DFT-PBE predicts that Cu2HgSiSe4 in I-4 has a unit cell volume of 373.6 Å³ and a number of formula units Z of 2. HSE06+D3(BJ) predicts that Ga3Al3TeSe2S3 in P31m has a unit cell volume of 278.3 Å³ and a number of atoms in the cell of 12. DFT (LDA) predicts that La2OSn2Y2 in I4/mmm has a unit cell volume (14 atoms) of 354.9 Å³. DFT (r2SCAN) gives Sc3SeTe in P21/m a unit cell volume of 225.7 Å³ and a number of atoms in the cell of 10. r2SCAN+U+rVV10 gives BCuO3 in Pmma a unit cell volume of 89.40 Å³, a number of atoms in the cell of 10 and a volume per atom of 8.940 Å³. r2SCANh predicts that K4S14Ti3 in C2/c has a unit cell volume (84 atoms) of 2034 Å³ and a volume per atom of 24.22 Å³. DFT (r2SCAN) predicts that Na4Y3MnS8 in R-3m has a unit cell volume (hexagonal axes, 48 atoms) of 1042 Å³ and a volume per atom of 21.71 Å³. DFT (r2SCAN) predicts that Ni18Sb17Si in Cm has a unit cell volume of 1228 Å³, a number of atoms in the cell of 72 and a volume per atom of 17.06 Å³. DFT-PBE predicts that O4TiV in Cm has a unit cell volume of 284.8 Å³ and a number of atoms in the cell of 24. DFT (r2SCAN) predicts that In2IrO6 in P42/mnm has a unit cell volume of 220.7 Å³, a number of formula units Z of 2 and a volume per atom of 12.26 Å³. DFT-PBEsol gives Li3Au in Fm-3m a unit cell volume of 240.5 Å³, a number of formula units Z of 4 and a volume per atom of 15.03 Å³. DFT (LDA) predicts that MoN2Ti in P-3m1 has a unit cell volume (Z = 1) of 37.55 Å³. DFT (r2SCAN) predicts that CuAuO2 in P63/mmc has a unit cell volume (Z = 2) of 93.68 Å³. DFT-PBEsol gives PdTa3 in Cmmm a unit cell volume of 134.1 Å³, a number of atoms in the cell of 8 and a volume per atom of 16.76 Å³. DFT-PBE gives IrMoO5 in Amm2 a unit cell volume (Z = 2) of 186.2 Å³. r2SCAN+rVV10 gives CO in P213 a unit cell volume (Z = 4) of 153.6 Å³.